First-principles data

Task: estimate the r2SCAN result for Sc6Pb5 in Ibam.
Answer: absorptive part of the interband relative permittivity at 0.5 eV 36, absorptive part of the interband relative permittivity at 0.75 eV 40, absorptive part of the interband relative permittivity at 1 eV 31, absorptive part of the interband relative permittivity at 1.25 eV 26, absorptive part of the interband relative permittivity at 1.5 eV 25 and absorptive part of the interband relative permittivity at 2 eV 21

Q: What does r2SCAN give for rock-salt germanium monoselenide in Fm-3m?
A: The absorptive part of the interband relative permittivity at 3 eV is 25 and the absorptive part of the interband relative permittivity at 5 eV is 3.2.

Task: estimate the r2SCAN result for Ca2Rh4CuAs3 (calcium rhodium copper arsenide) in P-4m2.
Answer: absorptive part of the interband relative permittivity at 0.5 eV 47, absorptive part of the interband relative permittivity at 0.75 eV 31, absorptive part of the interband relative permittivity at 1 eV 32, absorptive part of the interband relative permittivity at 1.25 eV 32, absorptive part of the interband relative permittivity at 1.5 eV 26 and absorptive part of the interband relative permittivity at 2 eV 14

Task: estimate the r2SCAN result for PtGaSi (platinum gallium silicide) in F-43m.
Answer: absorptive part of the interband relative permittivity at 3 eV 9.7 and absorptive part of the interband relative permittivity at 5 eV 7.3

Q: What does r2SCAN give for La8RhAg2 in C2/m?
A: The absorptive part of the interband relative permittivity at 3 eV is 9.6 and the absorptive part of the interband relative permittivity at 5 eV is 4.5.

Q: What does r2SCAN give for NiAu5In4 in C2/m?
A: The absorptive part of the interband relative permittivity at 0.5 eV is 112, the absorptive part of the interband relative permittivity at 0.75 eV is 70, the absorptive part of the interband relative permittivity at 1 eV is 40, the absorptive part of the interband relative permittivity at 1.25 eV is 29, the absorptive part of the interband relative permittivity at 1.5 eV is 23 and the absorptive part of the interband relative permittivity at 2 eV is 16.

Q: What does r2SCAN+rVV10 give for BaIn2As2 (barium indium arsenide) in R-3m?
A: The absorptive part of the interband relative permittivity at 0.5 eV is 1.8, the absorptive part of the interband relative permittivity at 0.75 eV is 1.6, the absorptive part of the interband relative permittivity at 1 eV is 1.7, the absorptive part of the interband relative permittivity at 1.25 eV is 2.0, the absorptive part of the interband relative permittivity at 1.5 eV is 2.8 and the absorptive part of the interband relative permittivity at 2 eV is 8.1.

Task: estimate the r2SCAN result for BaCaPdSi3 in Fmmm.
Answer: absorptive part of the interband relative permittivity at 3 eV 12 and absorptive part of the interband relative permittivity at 5 eV 6.1

Q: What does r2SCAN give for Ca2Au6Al3 in R-3c?
A: The absorptive part of the interband relative permittivity at 3 eV is 9.3 and the absorptive part of the interband relative permittivity at 5 eV is 6.0.

Q: What does r2SCAN give for Hf4CuSi (hafnium copper silicide) in P4/mcc?
A: The absorptive part of the interband relative permittivity at 0.5 eV is 78, the absorptive part of the interband relative permittivity at 0.75 eV is 57, the absorptive part of the interband relative permittivity at 1 eV is 41, the absorptive part of the interband relative permittivity at 1.25 eV is 27, the absorptive part of the interband relative permittivity at 1.5 eV is 20 and the absorptive part of the interband relative permittivity at 2 eV is 19.

Q: What does r2SCAN give for the Sc-Ir-Zn compound ScIrZn in Cmcm?
A: The absorptive part of the interband relative permittivity at 3 eV is 14 and the absorptive part of the interband relative permittivity at 5 eV is 9.2.

Task: estimate the r2SCAN result for Y6PtCu5 in Cmmm.
Answer: absorptive part of the interband relative permittivity at 3 eV 6.3 and absorptive part of the interband relative permittivity at 5 eV 9.6

Task: estimate the r2SCAN result for LaYS2 in P4/mmm.
Answer: absorptive part of the interband relative permittivity at 0.5 eV 8.7, absorptive part of the interband relative permittivity at 0.75 eV 4.0, absorptive part of the interband relative permittivity at 1 eV 2.5, absorptive part of the interband relative permittivity at 1.25 eV 1.9, absorptive part of the interband relative permittivity at 1.5 eV 1.9 and absorptive part of the interband relative permittivity at 2 eV 1.9

Q: What does r2SCAN give for CaZn2Al6 in P4/mmm?
A: The absorptive part of the interband relative permittivity at 0.5 eV is 80, the absorptive part of the interband relative permittivity at 0.75 eV is 52, the absorptive part of the interband relative permittivity at 1 eV is 35, the absorptive part of the interband relative permittivity at 1.25 eV is 43, the absorptive part of the interband relative permittivity at 1.5 eV is 45 and the absorptive part of the interband relative permittivity at 2 eV is 37.

Task: estimate the r2SCAN result for the Sr-Rh-Ga compound SrRh2Ga in R-3m.
Answer: absorptive part of the interband relative permittivity at 0.5 eV 68, absorptive part of the interband relative permittivity at 0.75 eV 58, absorptive part of the interband relative permittivity at 1 eV 42, absorptive part of the interband relative permittivity at 1.25 eV 30, absorptive part of the interband relative permittivity at 1.5 eV 29 and absorptive part of the interband relative permittivity at 2 eV 19

Q: What does r2SCAN give for Ca2RhIr3Si4 (calcium rhodium iridium silicide) in P-4m2?
A: The absorptive part of the interband relative permittivity at 0.5 eV is 58, the absorptive part of the interband relative permittivity at 0.75 eV is 49, the absorptive part of the interband relative permittivity at 1 eV is 39, the absorptive part of the interband relative permittivity at 1.25 eV is 35, the absorptive part of the interband relative permittivity at 1.5 eV is 26 and the absorptive part of the interband relative permittivity at 2 eV is 15.

Task: estimate the r2SCAN result for BaRhIrSi2 in I-4m2.
Answer: absorptive part of the interband relative permittivity at 3 eV 9.7 and absorptive part of the interband relative permittivity at 5 eV 5.5

Task: estimate the r2SCAN result for the Sr-Cu-Zn compound Sr2Cu6Zn3 in R-3c.
Answer: absorptive part of the interband relative permittivity at 0.5 eV 79, absorptive part of the interband relative permittivity at 0.75 eV 42, absorptive part of the interband relative permittivity at 1 eV 27, absorptive part of the interband relative permittivity at 1.25 eV 20, absorptive part of the interband relative permittivity at 1.5 eV 21 and absorptive part of the interband relative permittivity at 2 eV 15

Q: What does r2SCAN give for the Ho-Ni-Sn compound Ho2Ni2Sn in P4/mbm?
A: The absorptive part of the interband relative permittivity at 3 eV is 12 and the absorptive part of the interband relative permittivity at 5 eV is 7.1.

Task: estimate the r2SCAN result for Zr2Rh5ZnB2 (zirconium rhodium zinc boride) in P4/mbm.
Answer: absorptive part of the interband relative permittivity at 3 eV 18 and absorptive part of the interband relative permittivity at 5 eV 12

Task: estimate the r2SCAN result for YMgSi3 (yttrium magnesium silicide) in Cmcm.
Answer: absorptive part of the interband relative permittivity at 3 eV 14 and absorptive part of the interband relative permittivity at 5 eV 8.7

Task: estimate the r2SCAN result for LaPtZn2Ga in Imm2.
Answer: absorptive part of the interband relative permittivity at 3 eV 9.5 and absorptive part of the interband relative permittivity at 5 eV 6.3

Q: What does r2SCAN give for Mn3GaC2 (manganese gallium carbide) in P63/mmc?
A: The absorptive part of the interband relative permittivity at 3 eV is 19 and the absorptive part of the interband relative permittivity at 5 eV is 12.

Task: estimate the r2SCAN result for the Ti-Nb-Pd compound TiNb2Pd in F-43m.
Answer: absorptive part of the interband relative permittivity at 3 eV 19 and absorptive part of the interband relative permittivity at 5 eV 14

Task: estimate the r2SCAN result for TiZrSbP in P63mc.
Answer: absorptive part of the interband relative permittivity at 0.5 eV 57, absorptive part of the interband relative permittivity at 0.75 eV 42, absorptive part of the interband relative permittivity at 1 eV 35, absorptive part of the interband relative permittivity at 1.25 eV 26, absorptive part of the interband relative permittivity at 1.5 eV 20 and absorptive part of the interband relative permittivity at 2 eV 18

Task: estimate the r2SCAN result for hcp Tc in P63/mmc.
Answer: absorptive part of the interband relative permittivity at 3 eV 28 and absorptive part of the interband relative permittivity at 5 eV 12

Task: estimate the r2SCAN+rVV10 result for Ta2WSeS5 in Cm.
Answer: absorptive part of the interband relative permittivity at 3 eV 8.3 and absorptive part of the interband relative permittivity at 5 eV 10

Q: What does r2SCAN+rVV10 give for PuBr2 (plutonium bromide) in P-3m1?
A: The absorptive part of the interband relative permittivity at 0.5 eV is 13, the absorptive part of the interband relative permittivity at 0.75 eV is 31, the absorptive part of the interband relative permittivity at 1 eV is 9.2, the absorptive part of the interband relative permittivity at 1.25 eV is 5.0, the absorptive part of the interband relative permittivity at 1.5 eV is 3.4 and the absorptive part of the interband relative permittivity at 2 eV is 1.7.

Q: What does r2SCAN+rVV10 give for Sr3Au4Sb4 (strontium gold antimonide) in Immm?
A: The absorptive part of the interband relative permittivity at 3 eV is 11 and the absorptive part of the interband relative permittivity at 5 eV is 7.1.

Task: estimate the r2SCAN result for the Y-Zn compound YZn3 in Cmcm.
Answer: absorptive part of the interband relative permittivity at 0.5 eV 40, absorptive part of the interband relative permittivity at 0.75 eV 43, absorptive part of the interband relative permittivity at 1 eV 40, absorptive part of the interband relative permittivity at 1.25 eV 32, absorptive part of the interband relative permittivity at 1.5 eV 23 and absorptive part of the interband relative permittivity at 2 eV 20

Task: estimate the r2SCAN result for the Ba-Ca-Pt-Ga compound Ba2CaPt4Ga3 in P-4m2.
Answer: absorptive part of the interband relative permittivity at 3 eV 9.0 and absorptive part of the interband relative permittivity at 5 eV 5.9

Q: What does r2SCAN give for the Sc-Ti-Ga compound ScTiGa2 in P4/mmm?
A: The absorptive part of the interband relative permittivity at 3 eV is 16 and the absorptive part of the interband relative permittivity at 5 eV is 12.